DFT results

compound	space group	method	result
silver niobium oxide (AgNbO₃)	#221	hybrid DFT (HSE06)	conventional cell volume (Z = 1) 61.65 Å³
rock-salt PbSe	Fm-3m	optB88-vdW	volume of the conventional unit cell 242.3 Å³; number of atoms in the cell 8